DFT results

When the (10-1) surface of Bi3SbSe3 (P21/m) (ending in Bi over Sb) is calculated with r2SCAN+rVV10, the out-of-plane displacement of outer bismuth atoms (positive away from the slab centre) is -0.13 Å.